{"formula": "Rh2SbTe", "sg": "P-6m2, no. 187", "xc": "r2SCAN", "ρ × λ (worst axis) [×10⁻¹⁶ Ω m²]": 12.1}
{"formula": "Sc3MgN", "sg": "P2_1/m, no. 11", "xc": "r2SCAN", "ρ × λ (worst axis) [×10⁻¹⁶ Ω m²]": 130}
{"formula": "Ba3Au2Bi4", "sg": "C2/m", "xc": "r2SCAN+rVV10", "ρ × λ (worst axis) [×10⁻¹⁶ Ω m²]": 180}
{"formula": "Fe2NiP", "sg": "I-4, no. 82", "xc": "r2SCAN", "ρ × λ (worst axis) [×10⁻¹⁶ Ω m²]": 31.0, "charge-current spin polarization P_j [%]": 63}
{"formula": "HfTiMnFe", "sg": "P4mm, no. 99", "xc": "r2SCAN", "ρ × λ (worst axis) [×10⁻¹⁶ Ω m²]": 9.84, "charge-current spin polarization P_j [%]": 37}
{"formula": "Y5Mg4Zr", "sg": "P4/mmm, no. 123", "xc": "r2SCAN", "ρ × λ (worst axis) [×10⁻¹⁶ Ω m²]": 31.3, "charge-current spin polarization P_j [%]": -11}
{"formula": "Ba2Pd4Ga3Ge", "sg": "P-4m2, no. 115", "xc": "r2SCAN", "ρ × λ (worst axis) [×10⁻¹⁶ Ω m²]": 44.8}
{"formula": "ZrTiGe", "sg": "P-62m, no. 189", "xc": "r2SCAN", "ρ × λ (worst axis) [×10⁻¹⁶ Ω m²]": 53.4}
{"formula": "SrLaPd4Si4", "sg": "P4/mmm, no. 123", "xc": "r2SCAN", "ρ × λ (worst axis) [×10⁻¹⁶ Ω m²]": 12.6}
{"formula": "Rh2PdSn2", "sg": "P4/mbm, no. 127", "xc": "r2SCAN", "ρ × λ (worst axis) [×10⁻¹⁶ Ω m²]": 19.6}
{"formula": "SrAu3Zn2", "sg": "P6/mmm, no. 191", "xc": "r2SCAN", "ρ × λ (worst axis) [×10⁻¹⁶ Ω m²]": 16.9}
{"formula": "TaFe3B2", "sg": "P6/mmm", "xc": "r2SCAN", "ρ × λ (worst axis) [×10⁻¹⁶ Ω m²]": 17.2}
{"formula": "Hf3Ni2Zn3", "sg": "P-62m", "xc": "r2SCAN", "ρ × λ (worst axis) [×10⁻¹⁶ Ω m²]": 16.8}
{"formula": "Ni6Pt2Ge", "sg": "C2/m, no. 12", "xc": "r2SCAN", "ρ × λ (worst axis) [×10⁻¹⁶ Ω m²]": 14.2, "charge-current spin polarization P_j [%]": 44}
{"formula": "In5Sn2Bi4", "sg": "P2/m, no. 10", "xc": "r2SCAN+rVV10", "ρ × λ (worst axis) [×10⁻¹⁶ Ω m²]": 36.7}
{"formula": "Li2CrUSe4", "sg": "P2/m, no. 10", "xc": "r2SCAN", "ρ × λ (worst axis) [×10⁻¹⁶ Ω m²]": 266, "charge-current spin polarization P_j [%]": 100}
{"formula": "MgAg6Ga2", "sg": "C2/m, no. 12", "xc": "r2SCAN", "ρ × λ (worst axis) [×10⁻¹⁶ Ω m²]": 11.7}
{"formula": "thulium nickel borocarbide", "sg": "I4/mmm, no. 139", "xc": "r2SCAN", "ρ × λ (worst axis) [×10⁻¹⁶ Ω m²]": 10.4}
{"formula": "FeNiAl5", "sg": "Amm2, no. 38", "xc": "r2SCAN", "ρ × λ (worst axis) [×10⁻¹⁶ Ω m²]": 66.5}
{"formula": "Y3Au4Al4", "sg": "Immm, no. 71", "xc": "r2SCAN", "ρ × λ (worst axis) [×10⁻¹⁶ Ω m²]": 26.5}
{"formula": "Ga4Sn", "sg": "I4/mmm, no. 139", "xc": "r2SCAN", "ρ × λ (worst axis) [×10⁻¹⁶ Ω m²]": 14.2}
{"formula": "CePuH4", "sg": "P4/mmm, no. 123", "xc": "r2SCAN", "ρ × λ (worst axis) [×10⁻¹⁶ Ω m²]": 169}
{"formula": "Ti6CN", "sg": "P-31c, no. 163", "xc": "r2SCAN", "ρ × λ (worst axis) [×10⁻¹⁶ Ω m²]": 30.0}
{"formula": "Ba2Pt6GeSb", "sg": "R-3m, no. 166", "xc": "r2SCAN", "ρ × λ (worst axis) [×10⁻¹⁶ Ω m²]": 53.6}
{"formula": "La4ZnSe3", "sg": "I4/mmm, no. 139", "xc": "r2SCAN+rVV10", "ρ × λ (worst axis) [×10⁻¹⁶ Ω m²]": 44.8}
{"formula": "Cu2Au2Zn", "sg": "C2/m, no. 12", "xc": "r2SCAN", "ρ × λ (worst axis) [×10⁻¹⁶ Ω m²]": 8.42}
{"formula": "Ti2AlSi3", "sg": "Amm2, no. 38", "xc": "r2SCAN", "ρ × λ (worst axis) [×10⁻¹⁶ Ω m²]": 30.6}
{"formula": "Y4GaTeS2", "sg": "P2/m", "xc": "r2SCAN", "ρ × λ (worst axis) [×10⁻¹⁶ Ω m²]": 35.9}
{"formula": "Mg5Pd2Sn2", "sg": "Cmce, no. 64", "xc": "r2SCAN", "ρ × λ (worst axis) [×10⁻¹⁶ Ω m²]": 24.7}
{"formula": "Ca2Ni", "sg": "Cmcm", "xc": "r2SCAN", "ρ × λ (worst axis) [×10⁻¹⁶ Ω m²]": 37.0}
{"formula": "BaPt3GeP", "sg": "Cmcm, no. 63", "xc": "r2SCAN", "ρ × λ (worst axis) [×10⁻¹⁶ Ω m²]": 36.9}
{"formula": "CoRh5Ir6", "sg": "Immm, no. 71", "xc": "r2SCAN", "ρ × λ (worst axis) [×10⁻¹⁶ Ω m²]": 8.85}